First-principles data

According to r2SCAN, Sc₂ZrN [Immm] has a softest optical mode frequency at q = 0 (negative if unstable) of 164.8 cm-1.